At the SOGGA level, tetragonal Hf1 Si4 Ti5 (space group P4/m) shows a cell volume of 151.5 Å³ and a number of formula units Z of 1.

According to vdW-DF3-opt1, orthorhombic Hg1 Se1 (space group Cmc2_1) has a unit cell volume of 231.7 Å³, a number of formula units Z of 4 and a volume per atom of 28.97 Å³.